La2BiNiO6 (space group P2_1/c, monoclinic) was studied in r²SCAN+U, where its vibrational entropy S_vib at T = 50 K equals 23 J/(mol K), its vibrational entropy S_vib at T = 100 K equals 75 J/(mol K), its vibrational entropy S_vib at T = 200 K equals 179 J/(mol K), its vibrational entropy S_vib at T = 298 K equals 260 J/(mol K), its vibrational entropy S_vib at T = 600 K equals 421 J/(mol K) and its vibrational entropy S_vib at T = 1000 K equals 545 J/(mol K).
Y2ScZn3 (space group P-3m1, trigonal) was studied in r2SCAN, where its energy above the hull (EAH) equals 15 meV/atom, its cohesive energy per atom equals 3.16 eV atom⁻¹, its total density of states (TDOS) at E_F equals 0.82 per eV per atom, its unenhanced Sommerfeld coefficient γ equals 11.64 mJ/(mol K²) and its crystal density equals 5.45 g/cc.
In the lab, Be3N2 (Ia-3) shows a linear thermal expansion coefficient of 2.5 10⁻⁶/K. In the lab, Be3N2 (α, Ia-3) shows a heat capacity of 64.358 J/(mol K) (single crystal, 298.15 K, low-temperature calorimetry). Within PBEsol, Be3N2 (space group P6_3/mmc, hexagonal) is found to have a lowest zone-center optical phonon frequency (negative if imaginary) of 239.8 cm^-1, a direction-averaged CLTE at 300 K of 4.354 ppm/°C, a linear thermal expansivity normal to the c-axis at 300 K of 7.474 ppm/°C, a linear expansion coefficient α_∥c at 300 K of -1.885 ppm/°C, an overall Grueneisen parameter (T = 300 K) of 0.871 and a C_p at 300 K of 66.50 J/(mol K).
Within r2SCAN, Eu3Sc2Sb3O14 (space group Cm, monoclinic) is found to have an energy above the hull (EAH) of 0.0 meV/atom, a cohesive energy per atom of 5.55 eV atom⁻¹, a total density of states (TDOS) at E_F of 0.70 per eV per atom, an unenhanced Sommerfeld coefficient γ of 36.3 mJ/(mol K²), a crystal density of 6.57 g/cc and a formation energy with SOC of -2.727 eV atom⁻¹.